Calculations on WHfCSi (space group R3m) with PET-OMAD-S (machine-learned potential) (remark: doubtful: it relaxed to a cell whose proportions differ from the given one's by over 8%) yield a unit-cell volume (hexagonal axes, 12 atoms) of 167.8 Å³. With PBE, we obtain for tetragonal gallium antimonide (GaSb) (space group P4/mmm) a unit-cell volume of 151.3 Å³, a number of formula units Z of 3 and a volume per atom of 25.22 Å³. With Tersoff (force field), we obtain for rhombohedral Ge<sub>3</sub>Si<sub>11</sub> (space group R3m) a unit-cell volume (hexagonal axes, 42 atoms) of 863.2 Å³ and a volume per atom of 20.55 Å³. Calculations on monoclinic rubidium chromate (Rb<sub>2</sub>CrO<sub>4</sub>) (space group C2/m) with r²SCAN yield a unit-cell volume of 523.9 Å³ and a number of formula units Z of 4. With revTPSS, we obtain for hexagonal cadmium telluride a unit-cell volume of 140.9 Å³ and a number of formula units Z of 2. Calculations on tetragonal VCu<sub>2</sub>NaSe<sub>4</sub> (space group P-42m) with r²SCAN yield a unit-cell volume (Z = 1) of 220.2 Å³. Calculations on orthorhombic Ti<sub>2</sub>NbHf<sub>2</sub>C<sub>5</sub> (space group Imm2) with PET-OMat-S (machine-learned potential) yield a unit-cell volume of 228.0 Å³, a number of atoms in the cell of 20 and a volume per atom of 11.40 Å³. With PBEsol, we obtain for tetragonal Al<sub>8</sub>Ir<sub>2</sub>RhTi (space group P4/mmm) a unit-cell volume (12 atoms) of 210.0 Å³.